Computed values

V4C3H (R-3m); r²SCAN; minimum over directions of the phonon-limited resistivity ρ at 300 K (r2SCAN, with SOC correction if any) 18.47 μΩ-cm